Computed values

compound, symmetry, case, functional, remark, magnetization M [Bohr magnetons per atom]
GaGd2O7Sb, Imma, -, r2SCAN, -, 0.00
CdF11Mg4Na3O, Pm, -, r2SCAN+rVV10, -, 0.00
CoCs2Cu3F12, P1, -, r2SCAN+U, -, 0.00
Fe4PtW, F-43m, -, r2SCAN, -, 1.44
AgF5PdRb, Imma, -, r2SCAN, -, 0.12
Ag2BaGeS4, I-42m, -, HSE06, -, 0.00
MnIrGa, Pnma, -, r2SCAN, -, 0.00
1T-tantalum carbosulfide, -, -, r2SCAN, -, 0.00
Al3Co2Mg, P4/mmm, -, r2SCAN, -, 0.23
AlBCo4, I422, spin-parallel state, PBEsol, doubtful, 0.61
As2BaNiV, I-4m2, ++− spin pattern, r2SCAN, -, 0.08
CoSeO4·H2O, C2/c, -, r2SCAN+U, -, 0.00